Calculated properties

GaInAg₂S₄ (I4̄) by r2SCAN -> Ga 4s-band center vs. VBM (occupied states) -8.09 eV, Ga 4p electron count per atom (filled states) 1.7, S 3p electron count per atom (filled states) 4.7, S 3p-band center vs. VBM (occupied states) -3.01 eV
BiGeSbO₆ (P3̄1c), 600 K by r2SCAN -> median phonon mean free path for heat conduction 7.6 nm, median group speed of heat-conducting phonon modes 2.4 km s⁻¹, median lifetime of the phonons responsible for heat conduction 4.1 ps
CaScIrO6 (P-31c) by r2SCAN -> Bader volume averaged over Ca sites 12.2 Å3, Bader volume averaged over Sc sites 8.4 Å3, Bader volume averaged over Ir sites 10.1 Å3, Bader volume averaged over O sites 14.5 Å3
KLaZrO4 (P-421m) by r²SCAN + SOC -> spin-orbit-induced spin splitting in the valence band 10 meV, spin splitting of the conduction band 0.00 meV